{"formula": "LaIrIn2", "sg": "Cmcm", "case": "(001) face, film 16.3 angstroms in thickness", "xc": "LDA", "remark": "doubtful: it includes the strain energy of another functional's geometry", "surface energy [J/m^2]": 1.3}
{"formula": "SrAu2SnSe4", "sg": "C2221", "xc": "r2SCAN", "average volume per atom [Å3/atom]": 28}
{"formula": "perovskite terbium manganite", "xc": "r2SCAN+U", "Pugh ratio (K/G)": 2.20, "longitudinal speed of sound [km s⁻¹]": 6.06, "transverse sound velocity [km s⁻¹]": 3.22, "v_m [km s⁻¹]": 3.60, "T_Debye [K]": 476, "minimal lattice thermal conductivity (k_min) [W/mK]": 1.4}
{"formula": "ZrBi deposited on SiGe(001)", "xc": "r2SCAN", "interface energy [J/m^2]": 0.85}
{"formula": "YFe2Co", "sg": "R-3m", "xc": "r2SCAN", "spontaneous magnetization [T]": 1.12, "spin polarization at the Fermi level [%]": -18}
{"formula": "MnIn2I8", "sg": "C2/m", "xc": "r2SCAN+U+rVV10", "θ_CW [K]": -2.5}
{"formula": "ScRhPt6", "sg": "P4/mmm", "xc": "r2SCAN", "Sc-3d N(E_F) per eV per Sc atom": 0.21, "Rh-4d N(E_F) per eV per Rh atom": 1.70, "Pt-5d N(E_F) per eV per Pt atom": 0.89}
{"formula": "BaGe4O9", "sg": "P321", "xc": "r2SCAN", "EFG V_zz (Ba) [×10²¹ V/m²]": 15.8, "η_Q(Ba)": 0.60, "unsigned quadrupole coupling constant (QCC) of Ba [MHz]": 89.9, "position of the highest-frequency peak in the barium NQR spectrum [MHz]": 47.6}